Q: What does the study of adsorption in HSE06+D4 (starting from r2SCAN+rVV10's structures) give for the (100) surface of alpha-SnS in Pnma?
A: The adsorption energy of H by HSE06+D4 is 1.44 eV.

Q: What does the study of adsorption in HSE06+D4 (starting from r2SCAN's structures) give for a ZrMoN₂(103) slab in Pnma (slab: large)?
A: The adsorption energy of H by HSE06+D4 is -1.16 eV.